Calculated properties

Within r²SCAN+rVV10 with dielectric-dependent hybrid r²SCAN band edges, ZnSnAs$_2$ (110) covered by AlInP$_2$ (112) [zincblende (110)], fit 3 (remark: not checked against measurements) is found to have a ΔE$_v$ (film relative to the substrate) of -0.92 eV and a ΔE$_c$ (film relative to the substrate) of 0.83 eV.

Within DFT-PBEsol, Pd$_2$InAl in #194 is found to have a frequency of the lowest Γ-point optical mode (negative values denote imaginary frequencies) of 69.93 1/cm, a phonon resistivity ρ$_{ph}$ perpendicular to c at T = 300 K of 6.180 micro-ohm cm, a c-axis electron-phonon resistivity at 300 K of 10.87 micro-ohm cm, an electron-phonon interaction constant lambda of 0.261 and an electron MFP at 300 K of 15.79 nm.

Y$_3$Ni$_4$In$_2$ in #12 was studied in DFT-r2SCAN, where its interband ε$_2$ at 0.5 eV equals 96, its interband ε$_2$ at 0.75 eV equals 46, its interband ε$_2$ at 1 eV equals 28, its interband ε$_2$ at 1.25 eV equals 20, its interband ε$_2$ at 1.5 eV equals 19 and its interband ε$_2$ at 2 eV equals 17.

Within DFT-r2SCAN, SrAg$_2$GeS$_4$ in #23 is found to have an E$_{form}$ of -0.91 eV/atom.